| Formula | Space group | Functional | Result |
|---|---|---|---|
| Cu2TlSe2 | I4/mmm | r²SCAN | unscreened Drude plasma energy 3.04 eV; minimum unscreened plasma energy over polarizations 1.90 eV; energy of the lowest plasmon mode 1.39 eV; width of the transparency window above the plasmon 0.39 eV; total solar absorptance of an opaque surface 62 %; luminous transmittance of a 10 nm thick film 50 % |
| Sc5In2Si2 | Cmce | r²SCAN | unscreened Drude plasma energy 2.32 eV; minimum unscreened plasma energy over polarizations 1.42 eV; energy of the lowest plasmon mode 14.09 eV; −ε′/ε″ (633 nm) 0.00; total solar absorptance of an opaque surface 46 %; luminous transmittance of a 10 nm thick film 30 % |
| Zr4HfO | C2/c | r²SCAN | unscreened Drude plasma energy 2.16 eV; minimum unscreened plasma energy over polarizations 1.81 eV; energy of the lowest plasmon mode 15.84 eV; total solar absorptance of an opaque surface 42 %; luminous transmittance of a 10 nm thick film 19 %; spectral width of the hyperbolic regime 0.00 eV |
| Ga6RuY2 | P-3m1 | r²SCAN | unscreened Drude plasma energy 3.55 eV; minimum unscreened plasma energy over polarizations 3.30 eV; energy of the lowest plasmon mode 14.59 eV; total solar absorptance of an opaque surface 40 %; luminous transmittance of a 10 nm thick film 20 %; spectral width of the hyperbolic regime 0.00 eV |
| Pt2Mg4LaSr | Amm2 | r²SCAN | unscreened Drude plasma energy 3.13 eV; minimum unscreened plasma energy over polarizations 2.31 eV; energy of the lowest plasmon mode 10.25 eV; −ε′/ε″ (633 nm) 0.38; total solar absorptance of an opaque surface 38 %; luminous transmittance of a 10 nm thick film 32 % |
| ZnMg2Sc2 | I4/mmm | r²SCAN | unscreened Drude plasma energy 3.15 eV; minimum unscreened plasma energy over polarizations 2.73 eV; energy of the lowest plasmon mode 12.53 eV; −ε′/ε″ (633 nm) 0.53; total solar absorptance of an opaque surface 37 %; luminous transmittance of a 10 nm thick film 29 % |
| MgScLa4 | P4/mmm | r²SCAN | unscreened Drude plasma energy 3.30 eV; minimum unscreened plasma energy over polarizations 2.51 eV; energy of the lowest plasmon mode 10.43 eV; −ε′/ε″ (633 nm) 0.48; total solar absorptance of an opaque surface 33 %; luminous transmittance of a 10 nm thick film 22 % |
| ZnNiSm | P-62m | r²SCAN | unscreened Drude plasma energy 3.74 eV; minimum unscreened plasma energy over polarizations 3.22 eV; energy of the lowest plasmon mode 13.32 eV; −ε′/ε″ (633 nm) 0.16; total solar absorptance of an opaque surface 36 %; luminous transmittance of a 10 nm thick film 22 % |
| LaScAl4 | R-3m | r²SCAN | unscreened Drude plasma energy 2.95 eV; energy of the lowest plasmon mode 13.86 eV; −ε′/ε″ (633 nm) 0.10; total solar absorptance of an opaque surface 38 %; luminous transmittance of a 10 nm thick film 18 %; spectral width of the hyperbolic regime 0.00 eV |
| Ni2Ta3Si | Fd-3m | r²SCAN | unscreened Drude plasma energy 1.63 eV; −ε′/ε″ (633 nm) 0.05; total solar absorptance of an opaque surface 40 %; luminous transmittance of a 10 nm thick film 23 %; average imaginary part of the interband relative permittivity (800–2500 nm) 59 |
| V3SiN | Cmcm | r²SCAN | unscreened Drude plasma energy 3.18 eV; minimum unscreened plasma energy over polarizations 2.96 eV; energy of the lowest plasmon mode 19.55 eV; −ε′/ε″ (633 nm) 0.26; total solar absorptance of an opaque surface 39 %; luminous transmittance of a 10 nm thick film 21 % |
| NiCoZr2 | P-1 | r²SCAN | unscreened Drude plasma energy 3.80 eV; minimum unscreened plasma energy over polarizations 3.52 eV; energy of the lowest plasmon mode 16.07 eV; −ε′/ε″ (633 nm) 0.08; total solar absorptance of an opaque surface 39 %; luminous transmittance of a 10 nm thick film 20 % |
| SrPdPtSn | R3m | r²SCAN | unscreened Drude plasma energy 5.88 eV; minimum unscreened plasma energy over polarizations 2.65 eV; energy of the lowest plasmon mode 10.52 eV; −ε′/ε″ (633 nm) 0.67; total solar absorptance of an opaque surface 38 %; luminous transmittance of a 10 nm thick film 53 % |
| Co2Fe | I4/mmm | r²SCAN | unscreened Drude plasma energy 7.17 eV; minimum unscreened plasma energy over polarizations 6.58 eV; energy of the lowest plasmon mode 12.02 eV; −ε′/ε″ (633 nm) 0.25; total solar absorptance of an opaque surface 33 %; luminous transmittance of a 10 nm thick film 17 % |
| Ni2ScSb | P63/mmc | r²SCAN | unscreened Drude plasma energy 3.79 eV; minimum unscreened plasma energy over polarizations 2.07 eV; energy of the lowest plasmon mode 14.82 eV; total solar absorptance of an opaque surface 47 %; luminous transmittance of a 10 nm thick film 35 %; spectral width of the hyperbolic regime 0.17 eV |
| Cr2SrP2 | I4/mmm | r²SCAN | unscreened Drude plasma energy 3.30 eV; minimum unscreened plasma energy over polarizations 1.82 eV; energy of the lowest plasmon mode 16.29 eV; total solar absorptance of an opaque surface 58 %; luminous transmittance of a 10 nm thick film 44 %; spectral width of the hyperbolic regime 0.00 eV |